{"compound": "BaMo2N4", "space_group": "I-4", "method": "r2SCAN meta-GGA", "integrated solar absorptance A_sol of an optically flat surface [%]": 58, "luminous transmittance in daylight (200 nm film) [%]": 2, "Ep,mid/Ep,max of the three principal plasma energies": 1, "reflectance (555 nm) [%]": 16, "localised surface plasmon Q factor (−ε1/ε2) for 555 nm light": 0.00, "555 nm reflectivity contrast between light polarizations [points]": 5}
{"compound": "Y3AsS2", "space_group": "R-3m", "method": "r2SCAN meta-GGA", "integrated solar absorptance A_sol of an optically flat surface [%]": 56, "luminous transmittance in daylight (200 nm film) [%]": 1}
{"compound": "Mg₂CrB₆", "space_group": "P6/mmm, No. 191", "method": "r2SCAN meta-GGA", "integrated solar absorptance A_sol of an optically flat surface [%]": 49, "localised surface plasmon Q factor (−ε1/ε2) for 633 nm light": 0.00, "reflectance (633 nm) [%]": 46, "633 nm reflectivity contrast between light polarizations [points]": 16, "Ep,mid/Ep,max of the three principal plasma energies": 0.96}
{"compound": "TiNbSe₄", "space_group": "P2/m, No. 10", "method": "r2SCAN meta-GGA", "integrated solar absorptance A_sol of an optically flat surface [%]": 60, "luminous transmittance in daylight (200 nm film) [%]": 1, "Ep,mid/Ep,max of the three principal plasma energies": 0.93, "reflectance (555 nm) [%]": 28, "localised surface plasmon Q factor (−ε1/ε2) for 555 nm light": 0.00, "555 nm reflectivity contrast between light polarizations [points]": 4}
{"compound": "Cu2Au2Sn5", "space_group": "R3m", "method": "r2SCAN+rVV10", "integrated solar absorptance A_sol of an optically flat surface [%]": 18, "localised surface plasmon Q factor (−ε1/ε2) for 633 nm light": 0.96, "reflectance (633 nm) [%]": 78, "luminous transmittance in daylight (10 nm film) [%]": 14, "633 nm reflectivity contrast between light polarizations [points]": 4, "avg. imaginary dielectric constant from band-to-band transitions (800–2500 nm)": 51.0}
{"compound": "RbRh₂Bi₂", "space_group": "I4/mmm, No. 139", "method": "r2SCAN+rVV10", "integrated solar absorptance A_sol of an optically flat surface [%]": 57, "localised surface plasmon Q factor (−ε1/ε2) for 1550 nm light": 0.20, "reflectance (1550 nm) [%]": 42, "1550 nm reflectivity contrast between light polarizations [points]": 39}
{"compound": "YNiSb₂", "space_group": "P4/nmm, No. 129", "method": "r2SCAN+rVV10", "integrated solar absorptance A_sol of an optically flat surface [%]": 39, "localised surface plasmon Q factor (−ε1/ε2) for 633 nm light": 0.17, "reflectance (633 nm) [%]": 48}
{"compound": "ThB2", "space_group": "P6/mmm", "method": "r2SCAN meta-GGA", "integrated solar absorptance A_sol of an optically flat surface [%]": 42, "localised surface plasmon Q factor (−ε1/ε2) for 633 nm light": 0.00, "reflectance (633 nm) [%]": 53, "luminous transmittance in daylight (10 nm film) [%]": 18}
{"compound": "Mg₃Ag", "space_group": "Fm3̄m, No. 225", "method": "r2SCAN meta-GGA", "integrated solar absorptance A_sol of an optically flat surface [%]": 22, "localised surface plasmon Q factor (−ε1/ε2) for 300 nm light": 3.56, "reflectance (300 nm) [%]": 83, "luminous transmittance in daylight (10 nm film) [%]": 17, "300 nm reflectivity contrast between light polarizations [points]": 0}
{"compound": "Y₅IrTe₄", "space_group": "R3̄m, No. 166", "method": "r2SCAN+rVV10", "integrated solar absorptance A_sol of an optically flat surface [%]": 53, "Ep,mid/Ep,max of the three principal plasma energies": 1, "average C_abs/V of a small sphere in water (λ = 400–700 nm) [μm² per μm³]": 15.5}
{"compound": "MgNiPb", "space_group": "Pnma, No. 62", "method": "r2SCAN meta-GGA", "integrated solar absorptance A_sol of an optically flat surface [%]": 41, "localised surface plasmon Q factor (−ε1/ε2) for 633 nm light": 0.19, "reflectance (633 nm) [%]": 49, "luminous transmittance in daylight (10 nm film) [%]": 36, "633 nm reflectivity contrast between light polarizations [points]": 1, "red-green coordinate a* minus yellow-blue coordinate b*": 10}
{"compound": "CaAl₂B₆", "space_group": "Pbam, No. 55", "method": "r2SCAN meta-GGA", "integrated solar absorptance A_sol of an optically flat surface [%]": 46, "localised surface plasmon Q factor (−ε1/ε2) for 555 nm light": 0.02, "reflectance (555 nm) [%]": 43, "luminous transmittance in daylight (10 nm film) [%]": 36, "555 nm reflectivity contrast between light polarizations [points]": 24, "Ep,mid/Ep,max of the three principal plasma energies": 0.34}
{"compound": "PdSb2", "space_group": "Pnnm", "method": "r2SCAN meta-GGA", "integrated solar absorptance A_sol of an optically flat surface [%]": 40, "localised surface plasmon Q factor (−ε1/ε2) for 633 nm light": 0.00, "reflectance (633 nm) [%]": 60, "luminous transmittance in daylight (10 nm film) [%]": 13, "633 nm reflectivity contrast between light polarizations [points]": 1, "avg. imaginary dielectric constant from band-to-band transitions (800–2500 nm)": 28.4}
{"compound": "Li₂ZnAl₂", "space_group": "R3̄m, No. 166", "method": "r2SCAN meta-GGA", "integrated solar absorptance A_sol of an optically flat surface [%]": 29, "localised surface plasmon Q factor (−ε1/ε2) for 250 nm light": 2.57, "reflectance (250 nm) [%]": 79, "luminous transmittance in daylight (10 nm film) [%]": 14, "250 nm reflectivity contrast between light polarizations [points]": 6}
{"compound": "CaBeAs₂", "space_group": "P4/nmm, No. 129", "method": "r2SCAN+rVV10", "integrated solar absorptance A_sol of an optically flat surface [%]": 49, "localised surface plasmon Q factor (−ε1/ε2) for 633 nm light": 0.00, "reflectance (633 nm) [%]": 49, "luminous transmittance in daylight (10 nm film) [%]": 69, "633 nm reflectivity contrast between light polarizations [points]": 30}
{"compound": "ZrCu4Sn", "space_group": "F-43m", "method": "r2SCAN meta-GGA", "integrated solar absorptance A_sol of an optically flat surface [%]": 34, "localised surface plasmon Q factor (−ε1/ε2) for 633 nm light": 0.49, "reflectance (633 nm) [%]": 69, "daylight transmission through a film of thickness 10 nm [%]": 19}
{"compound": "MgHg", "space_group": "Pm3̄m, No. 221", "method": "r2SCAN+rVV10", "integrated solar absorptance A_sol of an optically flat surface [%]": 9, "localised surface plasmon Q factor (−ε1/ε2) for 532 nm light": 5.88, "reflectance (532 nm) [%]": 93, "luminous transmittance in daylight (10 nm film) [%]": 33, "532 nm reflectivity contrast between light polarizations [points]": 0, "Ep,mid/Ep,max of the three principal plasma energies": 1}
{"compound": "BaOs₂B₂", "space_group": "I4/mmm, No. 139", "method": "r2SCAN+rVV10", "integrated solar absorptance A_sol of an optically flat surface [%]": 61, "localised surface plasmon Q factor (−ε1/ε2) for 633 nm light": 0.00, "reflectance (633 nm) [%]": 34, "luminous transmittance in daylight (10 nm film) [%]": 42, "633 nm reflectivity contrast between light polarizations [points]": 4, "Ep,mid/Ep,max of the three principal plasma energies": 1}
{"compound": "Rh₂IrPt₄Cu₂", "space_group": "I4mm, No. 107", "method": "r2SCAN+rVV10", "integrated solar absorptance A_sol of an optically flat surface [%]": 21, "localised surface plasmon Q factor (−ε1/ε2) for 633 nm light": 1.01, "reflectance (633 nm) [%]": 77, "luminous transmittance in daylight (10 nm film) [%]": 16, "633 nm reflectivity contrast between light polarizations [points]": 5, "avg. imaginary dielectric constant from band-to-band transitions (800–2500 nm)": 80.6}
{"compound": "CaYAu₂", "space_group": "Fm3̄m, No. 225", "method": "r2SCAN meta-GGA", "integrated solar absorptance A_sol of an optically flat surface [%]": 33, "localised surface plasmon Q factor (−ε1/ε2) for 633 nm light": 1.08, "reflectance (633 nm) [%]": 60, "luminous transmittance in daylight (10 nm film) [%]": 60, "633 nm reflectivity contrast between light polarizations [points]": 0, "Ep,mid/Ep,max of the three principal plasma energies": 1}
{"compound": "Rb₄Au₇Tl₂", "space_group": "R3̄m, No. 166", "method": "r2SCAN meta-GGA", "integrated solar absorptance A_sol of an optically flat surface [%]": 50, "localised surface plasmon Q factor (−ε1/ε2) for 633 nm light": 0.00, "reflectance (633 nm) [%]": 51, "luminous transmittance in daylight (10 nm film) [%]": 28, "633 nm reflectivity contrast between light polarizations [points]": 2, "Ep,mid/Ep,max of the three principal plasma energies": 0.83}
{"compound": "antiperovskite SrPt₃P", "method": "r2SCAN+rVV10", "integrated solar absorptance A_sol of an optically flat surface [%]": 45, "localised surface plasmon Q factor (−ε1/ε2) for 633 nm light": 0.00, "reflectance (633 nm) [%]": 56}
{"compound": "LuNiSn₄", "space_group": "Cmcm, No. 63", "method": "r2SCAN meta-GGA", "integrated solar absorptance A_sol of an optically flat surface [%]": 36, "localised surface plasmon Q factor (−ε1/ε2) for 633 nm light": 0.19, "reflectance (633 nm) [%]": 63, "luminous transmittance in daylight (10 nm film) [%]": 16, "633 nm reflectivity contrast between light polarizations [points]": 4, "avg. imaginary dielectric constant from band-to-band transitions (800–2500 nm)": 45.0}
{"compound": "Ba2Ni9B6", "space_group": "R-3c", "method": "r2SCAN meta-GGA", "integrated solar absorptance A_sol of an optically flat surface [%]": 48, "localised surface plasmon Q factor (−ε1/ε2) for 800 nm light": 0.00, "reflectance (800 nm) [%]": 53, "luminous transmittance in daylight (10 nm film) [%]": 30, "800 nm reflectivity contrast between light polarizations [points]": 11, "Ep,mid/Ep,max of the three principal plasma energies": 0.70}